Crystal; Space group; Case; Theory; Calculated band gap [eV]; expt.
Zr₃V₂Ge₃; No. 193; -; r²SCAN; 0.0; -
tetragonal TlInSe2; I4/mcm; on the r2SCAN+rVV10 structure; G0W0 from r²SCAN; 1.6; band gap 1.2 eV (indirect)